* Cd3HgSe7Zn3 (R3m, rhombohedral): LDA unit-cell volume (hexagonal axes) 1053 Å³, number of formula units Z 3
* I6PbSnTl2 (P4/mmm, tetragonal): PBEsol unit-cell volume 459.6 Å³, number of formula units Z 1
* Br5Ca2ClLi2 (P1, triclinic): HSE06 unit cell volume 276.5 Å³, number of formula units Z 1
* AlCuTe2 (I-42d, tetragonal): r2SCAN0 volume of the unit cell (Z = 4) 435.9 Å³, volume per atom 27.25 Å³
* CaO5Sr4 (P63/mmc, hexagonal): r2SCAN cell volume 330.4 Å³, number of formula units Z 2
* ScNbB2 (Amm2): LDA conventional cell volume (Z = 2) 94.12 Å³
* Br2Cl3F3 (Cm, monoclinic): PET-MAD-S 1.6+D3(BJ) (machine-learned potential) unit cell volume 358.1 Å³, number of atoms in the cell 16
* MgPb4Se6Sn (P2/m, monoclinic): LDA cell volume (Z = 1) 318.8 Å³